NbOCl3 (P-421m) was studied in r2SCAN+D4, where its calculated density equals 3.04 g cm⁻³ and its energy above the convex hull of competing phases equals -21 meV/atom. When NbOCl3 (P42/mnm) is measured, the density is 3.05 g/cm³.
Within DFT (PBE), CePd4In3 (P4/mmm) is found to have a max. atomic moment of 0.70 μ_B, a Js of 0.06 T, an unsigned degree of spin polarisation at EF of 54 % and an energy by which FM order is favored over the best competing order of 1 meV per magnetic atom.
Within r2SCAN meta-GGA, beryllium silicon nitride (P212121) is found to have a calculated lowest direct bandgap of 6.47 eV.
Within PET-OMat-S (machine-learned potential), lithium cyanamide (I4/mmm) is found to have a lowest optical-branch frequency at the BZ center (negative for an imaginary mode) of 285.4 cm⁻¹.
Within r2SCAN+rVV10, cubic perovskite cesium tin bromide is found to have a calculated Eg of 0.5 eV.
CuCs2F6 (I4/mmm) was studied in r2SCAN meta-GGA, where its reaction energy for F2 evolution equals 0.85 eV per molecule and its mass loss as F2 in the first decomposition step equals 4.3 %.
Within r2SCAN meta-GGA, barium hexafluoropalladate (R-3) is found to have a calculated density of 5.28 g cm⁻³, an energy above the convex hull of competing phases of -199 meV/atom and an energy of cohesion of 4.05 eV per atom.
Within r2SCAN meta-GGA, Bi2Mg2Cd (P-3m1) is found to have a density of states N(E) averaged over approximately EF ± 0.2 eV of 0.186 states/eV per atom.
Within DFT-LDA, Ca5Ba2(100) (C2/m) (6.6 Å thin film) (remark: doubtful: it includes the strain energy of another functional's geometry) is found to have a surface energy per unit area of 0.7 J/m2.
WC-type tantalum nitride was studied in r2SCAN meta-GGA, where its calculated density equals 15.03 g cm⁻³, its energy above the convex hull of competing phases equals 22 meV/atom, its energy of cohesion equals 7.71 eV per atom and its N(EF) equals 0.027 per eV per atom. In experiments on TaN (hexagonal, P-62m), the cohesive energy is 7.8 eV per atom (atomization enthalpy at 298 K, thermochemical cycle). In experiments on TaN (phase not stated), the density is 14.4 g/cm³.
Within G0W0 with spin-orbit coupling, ScAlCO (R-3m) is found to have a calculated Eg of 1.5 eV.
Within r2SCAN meta-GGA, calciborite (calcium metaborate) (Pccn) is found to have a calculated density of 2.88 g cm⁻³, an energy above the convex hull of competing phases of -10 meV/atom and an energy of cohesion of 6.62 eV per atom. In experiments on CaB2O4 (Pccn), the density is 2.89 g/cm³ (calciborite, calculated from X-ray cell).
Within PBE+D3(BJ), a 2D form of ordered Al0.5Ga0.5Cl3 (C2) (thickness of 2 layers) is found to have a cleaving energy of 0.2 J/m2.
Within DFT (PBEsol), AlWN2 (P3m1) is found to have a density of states N(E) averaged over approximately EF ± 0.2 eV of 0.661 states/eV per atom, an avg. Fermi velocity vF of 2.471 10⁵ m/s, an arithmetic mean of the Voigt and Reuss shear moduli of 103.2 GPa, a Hill Young's modulus EH of 272.4 GPa, an elastic constant C11 of 388.0 GPa and an elastic constant C12 of 159.4 GPa.
WV2O8 (C2) was studied in r2SCANh, where its calculated Eg equals 2.2 eV.
ZrHfBr7Cl (P1) was studied in DFT-LDA, where its highest zone-center phonon frequency of the computed cell equals 298.3 cm⁻¹.